Simulation summary

Crystal, Symmetry, Functional, Result
YPd₂Zn₁₀, "Fmmm, orthorhombic", r2SCAN, energy above hull 68 meV/atom; cohesive energy 2.40 eV/atom; states at Fermi level 0.42 per eV per atom; unenhanced Sommerfeld coefficient 12.9 mJ/(mol K²); density 7.86 g/cm³
ScPtZn₂, "Pmmn, orthorhombic", r2SCAN, energy above hull 24 meV/atom; cohesive energy 3.92 eV/atom; states at Fermi level 0.39 per eV per atom; unenhanced Sommerfeld coefficient 3.68 mJ/(mol K²); density 9.88 g/cm³; formation energy with spin-orbit coupling -0.747 eV/atom
V₂IrN, "R3̄m, rhombohedral", r2SCAN, energy above hull 64 meV/atom; cohesive energy 6.23 eV/atom; states at Fermi level 0.51 per eV per atom; unenhanced Sommerfeld coefficient 4.76 mJ/(mol K²); density 11.37 g/cm³; formation energy with spin-orbit coupling -0.917 eV/atom
Y₆Pd₅Sn, "Cmmm, orthorhombic", r2SCAN, energy above hull 73 meV/atom; cohesive energy 4.89 eV/atom; states at Fermi level 0.62 per eV per atom; unenhanced Sommerfeld coefficient 17.4 mJ/(mol K²); density 7.34 g/cm³; formation energy with spin-orbit coupling -0.845 eV/atom